Simulation summary

Al6InBN8 (P3m1) / rev-vdW-DF2 (remark: doubtful: it includes the strain energy of another functional's geometry) / ΔE_f -1.2 eV per atom
Al5GaSbAs5 (P3m1), (0001)-plane biaxial strain: -3% / WC (remark: doubtful: the gap is so narrow that the bands may be crossed or inverted) / calculated band gap 0.1 eV